Calculated properties

With PBE0, we obtain for AsK₃Se₁₁Ta₂ (Cc) a cell volume V (68 atoms) of 2015 Å³ and a volume per atom of 29.63 Å³. Calculations on TiNiPt2Al2 (Pm) with DFT-r2SCAN yield a cell volume V of 84.75 Å³, a number of formula units Z of 1 and a volume per atom of 14.13 Å³. Calculations on B₂Be₄Ca₂Pt₉ (P6/mmm) with DFT-PBE yield a cell volume V of 263.5 Å³ and a number of formula units Z of 1. Calculations on NiTi₂V (P4/mmm) with DFT-r2SCAN yield a cell volume V (Z = 1) of 56.39 Å³.